At the r2SCAN level, recoil-free γ-ray resonance absorption by antimony-121 in Sc4GaC2Sb (No. 187) shows a Sb Mössbauer isomer shift with respect to InSb of -0.86 mm/s, a Sb quadrupole coupling constant of 15.94 mm/s, an electric field gradient Vzz at Sb of -36.4 ×10²¹ V/m² and an electric field gradient asymmetry η at the antimony nucleus of 0.00.
At the r2SCAN level, HfZr5C6 (No. 12) shows a shear modulus of 175 GPa, a Young's modulus of 419 GPa, a Poisson's coefficient ν of 0.20, a mass per unit volume of 7.54 g/cm³, a bulk modulus under hydrostatic loading of 233 GPa and a universal anisotropy index A^U of 0.01.
At the an estimate of Ce³⁺'s light (r2SCAN+U ΔSCF and a learned potential's force constants, scaled to measurement) level, SrCa3O4 (Pm-3m) shows an estimated Ce³⁺ 5d→4f emission energy of 2.29 eV.
According to r2SCAN and r2SCAN+rVV10, CH3O3PSn (P21/c) has a total (electronic + ionic) dielectric constant of 6.
At the r2SCAN level, V5Zn (No. 12) shows an electric field gradient Vzz at Zn of 0.80 ×10²¹ V/m², an electric field gradient asymmetry η at the zinc nucleus of 0.89, a magnitude of the Zn quadrupole coupling constant of 2.36 MHz and a highest nuclear quadrupole resonance frequency of zinc of 0.636 MHz.
According to r2SCAN+rVV10 with HSE06 band edges, a Mn substitutional on Pt in 1T-platinum(IV) sulfide has a trap level Et − Ev (0/−1) of 0.90 eV and a trap depth Ec − Et (0/−1) of 0.32 eV.
According to r2SCAN, NiRhSe6 (No. 2) has a 24 component of the elastic stiffness tensor in Voigt notation of -0.4 GPa, a 25 component of the elastic stiffness tensor in Voigt notation of -4.6 GPa, a 26 component of the elastic stiffness tensor in Voigt notation of -9.2 GPa, a 34 component of the elastic stiffness tensor in Voigt notation of -10.6 GPa, a 35 component of the elastic stiffness tensor in Voigt notation of -17.8 GPa and a 36 component of the elastic stiffness tensor in Voigt notation of -1.9 GPa.
According to r2SCAN+U, SrNiPdO4 (Imma) has a distance to the convex hull of 102 meV/atom and a mass per unit volume of 5.78 g/cm³.
According to r2SCAN, TaNb12Au3 (No. 47) has an electric field gradient Vzz at Ta of 2.36 ×10²¹ V/m², an electric field gradient asymmetry η at the tantalum nucleus of 0.55, a magnitude of the Ta quadrupole coupling constant of 181 MHz and a highest nuclear quadrupole resonance frequency of tantalum of 37.6 MHz.
According to r2SCAN+rVV10, a NiSi(001) (Pnma)/HfO2(100) (Pca2_1) junction has a minimum interfacial distance of 1.72 Å and an interfacial dipole of 0.30 eV.
At the r2SCAN level, TiPd2 (No. 71) shows a magnitude of the Pd quadrupole coupling constant of 145 MHz and a highest nuclear quadrupole resonance frequency of palladium of 41.3 MHz.
At the r2SCAN level, Ti2Pd4Zn3 (No. 12) shows a 44 component of the elastic stiffness tensor in Voigt notation of 82.1 GPa, a 55 component of the elastic stiffness tensor in Voigt notation of 49.5 GPa, a 66 component of the elastic stiffness tensor in Voigt notation of 75.8 GPa, a 15 component of the elastic stiffness tensor in Voigt notation of 20.3 GPa, a 25 component of the elastic stiffness tensor in Voigt notation of -5.0 GPa and a 35 component of the elastic stiffness tensor in Voigt notation of -20.4 GPa.